Ti₂BC [P3̄m1] by r2SCAN, quasi-harmonic to first order → r²SCAN orientation-averaged coefficient of linear thermal expansion at 300 K 4.9 ppm/°C, average linear thermal expansion coefficient from 300 to 1000 K calculated with r2SCAN 6.5 ppm/°C, r2SCAN Grüneisen parameter γ at 300 K 1.00
HeNiO2 [R-3m] by r2SCAN+rVV10 → crystallographic density Dx 3.46 g cm⁻³, E_coh 3.32 eV atom⁻¹
DySe (dysprosium selenide) [Fm3̄m] by PBE → crystallographic density Dx 8.41 g cm⁻³, E_hull (compound itself excluded from the hull) -129 meV per atom, Fermi-level density of states 0.50 per eV per atom
CaSnN₂ (calcium tin nitride) [I4̄2d] by a calculation of effective masses (r2SCAN on HSE06's structure, without spin-orbit coupling) → average hole effective mass (r2SCAN) 1.35 m₀, electron density-of-states effective mass 0.28 m₀, smallest principal value of the conduction-band effective mass tensor 0.23 m₀, maximum directional electron effective mass 0.32 m₀, energy of the next band above the CBM at the same k-point, relative to the CBM 2.80 eV, hole density-of-states effective mass 2.64 m₀
ScAl3 [Pm-3m], on the lattice of LiAl3 by PBEsol → electron-phonon resistivity at 300 K 5 μΩ-cm
HfNI [Pmmn] by HSE06 with spin-orbit coupling → HSE06 band gap including spin-orbit coupling 2.52 eV, VBM spin splitting (HSE06) 0.000 meV, HSE06 Rashba coefficient αR at the VBM 0.00 eV Å, conduction-band-edge spin splitting calculated with HSE06 0.000 meV, Rashba parameter at the conduction band minimum (HSE06) 0.00 eV Å, HSE06 VBM valley splitting 0.000 meV
BaNi2Ge2 [Pnma] by r2SCAN → net spin moment 0.0 μ_B/atom
U₃Ni₃Sb₄ (uranium nickel antimonide) [I4̄3d] by r2SCAN+rVV10 → crystallographic density Dx 11.05 g cm⁻³, E_hull (compound itself excluded from the hull) -109 meV per atom, E_coh 5.02 eV atom⁻¹
BaAu2F4 [P4/mmm] by HSE06 → calculated direct gap Eg^dir 2.54 eV
PdPt3S4 [Cmmm] by r2SCAN+rVV10, averaged at 300 K → average hole effective mass 0.80 m₀
SnGe [I-4m2], at 6 GPa by PBEsol → cell parameter a 5.317 angstrom, c-axis lattice parameter 2.955 angstrom, crystallographic density Dx 7.607 g cm⁻³, avg. NN distance rNN 2.759 angstrom, shortest center-to-vertex distance in the Sn coordination polyhedron 2.759 angstrom, maximum distance from Sn to its first-shell neighbors 2.955 angstrom
TiGa2 [P6/mmm] by r2SCAN → ΔHf -0.3 eV atom⁻¹